Simulation summary

We ran r2SCAN meta-GGA on the (101) surface of TiAl3 (I4/mmm) (ending in half a plane of Al over Al, Ti, Al, Al, Al and Ti) and found that its work function φ is 4.4 eV.
We ran r2SCAN meta-GGA on the (310) surface of tetragonal La₄Cu (#87) and found that its work function φ is 3.0 eV.
When the (101̄) surface of monoclinic Co₅Pt₄Ga₃ (#12) is calculated with r2SCAN meta-GGA, the work function φ is 4.8 eV.
We ran optPBE-vdW on the (0001) surface of MgAg3Zn3 (P63/m) (9.0 Å film) and found that its work function φ is 4.6 eV.
We ran r2SCAN meta-GGA on the (10-11) surface of Cu2Cr3GeS8 (R-3m) (ending in half a plane of Cr over Cu) and found that its work function φ is 4.9 eV.
When a (101)-cut slab of LaRu₂Sb₂ (slab thickness of about 8 Å, indexed in the ordered cell, Sb atoms nearest the surface replaced with Bi) is calculated with r2SCAN meta-GGA, the work function φ is 4.4 eV.
When the (110) surface of KLaTiNbO6 (F-43m) is calculated with r2SCAN meta-GGA, the work function φ is 3.1 eV.
We ran r2SCAN meta-GGA on the (010) surface of orthorhombic Ca₃IrSi₃ (#63) and found that its work function φ is 2.1 eV.
When the (102) surface of tetragonal Ba₂MnZn₂As₂O₂ (#139) is calculated with r2SCAN meta-GGA, the work function φ is 2.3 eV.
When the (101) surface of tetragonal Pt₅AlP (#123) (outermost layer a half-occupied layer of Pt, subsurface Pt and Pt) is calculated with r2SCAN meta-GGA, the work function φ is 5.0 eV.
We ran r2SCAN meta-GGA on the (001) surface of tetragonal Ta₂MoO₆ (#136) (8.5 Å thick layer) and found that its work function φ is 3.5 eV.
We ran LAK on a neutral Se vacancy (next to 3 Hf) in a sheet of Hf2ZrSe6 (27-atom cell) (remark: doubtful) and found that its work function φ is 4.7 eV.